- alpha-lanthanum carbide: r2SCAN+rVV10 unit cell volume 101.7 Å³, number of formula units Z 2